Computed values

Q: What does HSE give for Os2TiScBi2KO12 [R3]?
A: The conventional cell volume (hexagonal axes) is 738.7 Å³, the number of formula units Z is 3 and the volume per atom is 12.96 Å³.

Task: estimate the r2SCAN0 result for cesium metaphosphate (CsPO3) [P2_1/c].
Answer: volume of the unit cell (Z = 4) 369.8 Å³ and volume per atom 18.49 Å³

Task: estimate the r2SCAN50 result for SnCuLiMgSe4 [I-4].
Answer: volume of the conventional unit cell (Z = 2) 390.9 Å³

Q: What does HSE give for Cu2MgSiSe4 [I-42m]?
A: The unit cell volume (Z = 2) is 355.9 Å³.

Task: estimate the DFT-LDA result for Ga2At3 [I4_1/amd].
Answer: unit cell volume (20 atoms) 693.6 Å³

Task: estimate the r²SCAN result for Zn2BaF7 [P2_1/c].
Answer: volume of the conventional unit cell (40 atoms) 524.8 Å³

Task: estimate the r2SCANh result for HgAg2SiS4 [I-42m].
Answer: cell volume V (Z = 2) 357.4 Å³ and volume per atom 22.34 Å³

Q: What does r²SCAN give for HfSeH2 [R3m]?
A: The cell volume V (hexagonal axes, Z = 3) is 143.6 Å³ and the volume per atom is 11.96 Å³.